Calculated properties

When PbBi2V2O9 in Cmc21, no. 36 is calculated with r2SCAN meta-GGA, the magnetic moment is 0.01 μB per formula unit.

We ran r2SCAN+rVV10 on Sr2MnReSi2 in P-4m2, no. 115 (remark: another spin order may be lower) and found that its magnetic moment is 2.97 μB per formula unit.

We ran r2SCAN+U on yavapaiite-type BaMo(PO4)2 and found that its magnetic moment is 0.00 μB per formula unit.

When La5FePb3 in P63/mcm, no. 193 is calculated with r2SCAN meta-GGA, the magnetic moment is 1.04 μB per formula unit.

When Cu13CrGe3S16 in P-43n is calculated with r2SCAN meta-GGA (remark: the magnetic order is undecided), the magnetic moment is 0.65 μB per formula unit.

When Th2(CN2)N2 in P-3m1, no. 164 is calculated with r2SCAN meta-GGA, the magnetic moment is 0.00 μB per formula unit.

When Co3NiMn4 in Im-3m, no. 229 is calculated with r2SCAN meta-GGA, the magnetic moment is 17.18 μB per formula unit.

We ran r2SCAN meta-GGA on ErPt5Si in P4/mmm (remark: 4f moments left out) and found that its magnetic moment is 0.00 μB per formula unit.

When Cs3BaF5 in R3m, no. 160 is calculated with r2SCAN meta-GGA, the magnetic moment is 0.00 μB per formula unit.

We ran r2SCAN+rVV10 on Mo3S4 in R-3, no. 148 and found that its magnetic moment is 0.00 μB per formula unit.

We ran vdW-DF2 on pyrophanite (manganese titanate) in R-3, no. 148 and found that its magnetic moment is 0.00 μB per formula unit.

When Ba2MnTeO6 in Fm-3m, no. 225 is calculated with r2SCAN+U+rVV10, the magnetic moment is 0.00 μB per formula unit.

We ran MN15-L on Fe7Sn in I4/mmm, no. 139 (remark: another spin order may be lower) and found that its magnetic moment is 18.84 μB per formula unit.

When Fe2Ge in P-62m, no. 189 is calculated with r2SCAN meta-GGA, the magnetic moment is 4.45 μB per formula unit.

When Ba2Bi in I4/mmm, no. 139 is calculated with optB88-vdW, the magnetic moment is 0.00 μB per formula unit.

We ran HSE06 hybrid DFT on PtGe2O5 in Pnma, no. 62 and found that its magnetic moment is 0.00 μB per formula unit.

We ran r2SCAN meta-GGA on Ba6In2O9 in I4/m, no. 87 and found that its magnetic moment is 0.00 μB per formula unit.

When Eu3Bi2S4F4 in I4/mmm, no. 139 is calculated with rVV10, the magnetic moment is 20.18 μB per formula unit.

When MnIr2Co in P4/mmm, no. 123 is calculated with r2SCAN+rVV10 (remark: doubtful), the magnetic moment is 0.44 μB per formula unit.

We ran r2SCAN meta-GGA on Pd2InO4 in I41/a, no. 88 and found that its magnetic moment is 0.00 μB per formula unit.

When Ca8Pt7TiF48 in R-3 is calculated with r2SCAN0, the magnetic moment is 0.00 μB per formula unit.

We ran r2SCAN meta-GGA on Ag2Zn3SiAs4 in P-1, no. 2 and found that its magnetic moment is 0.00 μB per formula unit.

When Na2Mn3P2Cl2 in C2/c is calculated with DFT (PBEsol) (remark: another spin order may be lower), the magnetic moment is 8.25 μB per formula unit.

We ran r2SCAN meta-GGA on Cr5Te6 in P-31c and found that its magnetic moment is 18.00 μB per formula unit.